Simulation summary

Crystal  Space group  Functional  Result
Cu<sub>2</sub>PS<sub>4</sub>  I-42m  r2SCAN meta-GGA  unit cell volume (Z = 2) 272.7 Å³; volume per atom 19.48 Å³
ilmenite-type MnSnO<sub>3</sub>  -  PET-OMat-S (machine-learned potential)  unit cell volume (hexagonal axes) 377.9 Å³; number of formula units Z 6; volume per atom 12.60 Å³
Ga5N3P2  R3m  DFT (PBEsol)  unit cell volume (hexagonal axes, Z = 3) 437.0 Å³; volume per atom 14.57 Å³
Hg<sub>3</sub>In<sub>3</sub>As<sub>2</sub>PSe<sub>3</sub>  Cm  HSE06 hybrid DFT  unit cell volume (Z = 2) 680.2 Å³